DFT results

compound, symmetry, functional, N_4p(EF) of As in states/(eV·As atom)
La2Ir4GeAs3, P-4m2, r2SCAN meta-GGA, 0.28